First-principles data

Q: What does r2SCAN give for hexagonal Cu6AuGe2 (#189)?
A: The R(450 nm) is 62 %, the R(550 nm) is 63 %, the R(633 nm) is 68 % and the R(650 nm) is 70 %.